Hf2TiN3 (space group I4/mmm)
functional: r²SCAN
visible transmittance T_vis at a film thickness of 10 nm: 48 %
width of the hyperbolic region: 0.51 eV
average interband dielectric loss factor ε″ over the 800–2500 nm band: 11

CaGeSi (space group C2/m)
functional: r²SCAN
visible transmittance T_vis at a film thickness of 10 nm: 26 %
width of the hyperbolic region: 0.11 eV
average interband dielectric loss factor ε″ over the 800–2500 nm band: 1.8

BaBi2CuS4 (space group Cmcm)
functional: r2SCAN+rVV10
visible transmittance T_vis at a film thickness of 10 nm: 31 %
width of the hyperbolic region: 0.41 eV
average interband dielectric loss factor ε″ over the 800–2500 nm band: 3.8

Ca7Mg (space group I4/mmm)
functional: r²SCAN
visible transmittance T_vis at a film thickness of 10 nm: 64 %
width of the hyperbolic region: 0.00 eV
average interband dielectric loss factor ε″ over the 800–2500 nm band: 19

Ca8NiAu2 (space group C2/m)
functional: r²SCAN
visible transmittance T_vis at a film thickness of 10 nm: 47 %
width of the hyperbolic region: 0.00 eV
average interband dielectric loss factor ε″ over the 800–2500 nm band: 32

Ca3Zn4P2 (space group P-62m)
functional: r²SCAN
visible transmittance T_vis at a film thickness of 10 nm: 23 %
width of the hyperbolic region: 0.45 eV
average interband dielectric loss factor ε″ over the 800–2500 nm band: 6.6

MgGa5O8 (space group F-43m)
functional: r²SCAN
visible transmittance T_vis at a film thickness of 10 nm: 91 %
average interband dielectric loss factor ε″ over the 800–2500 nm band: 0.89

Li4MgGa (space group P6/mmm)
functional: r²SCAN
visible transmittance T_vis at a film thickness of 10 nm: 40 %
width of the hyperbolic region: 0.00 eV
average interband dielectric loss factor ε″ over the 800–2500 nm band: 26

ZrTi5N6 (space group C2/m)
functional: r²SCAN
visible transmittance T_vis at a film thickness of 10 nm: 71 %
width of the hyperbolic region: 0.00 eV
average interband dielectric loss factor ε″ over the 800–2500 nm band: 10

Ca2Ag17 (space group R-3m)
functional: r²SCAN
visible transmittance T_vis at a film thickness of 10 nm: 53 %
width of the hyperbolic region: 0.00 eV
average interband dielectric loss factor ε″ over the 800–2500 nm band: 31

LiZrSe2 (space group P-3m1)
functional: r²SCAN
visible transmittance T_vis at a film thickness of 10 nm: 55 %
width of the hyperbolic region: 0.89 eV
average interband dielectric loss factor ε″ over the 800–2500 nm band: 1.1

Ba3Pb2PaO9 (space group P-3m1)
functional: r²SCAN
visible transmittance T_vis at a film thickness of 10 nm: 84 %
width of the hyperbolic region: 0.51 eV
average interband dielectric loss factor ε″ over the 800–2500 nm band: 0.51

Zr4Al3C6 (space group P63/mmc)
functional: r²SCAN
visible transmittance T_vis at a film thickness of 10 nm: 36 %
width of the hyperbolic region: 0.53 eV
average interband dielectric loss factor ε″ over the 800–2500 nm band: 9.7

Ca4Au2N (space group I4/mmm)
functional: r²SCAN
visible transmittance T_vis at a film thickness of 10 nm: 50 %
width of the hyperbolic region: 0.00 eV
average interband dielectric loss factor ε″ over the 800–2500 nm band: 20

Y8P3SeS4 (space group R-3m)
functional: r²SCAN
visible transmittance T_vis at a film thickness of 10 nm: 87 %
width of the hyperbolic region: 0.00 eV
average interband dielectric loss factor ε″ over the 800–2500 nm band: 9.8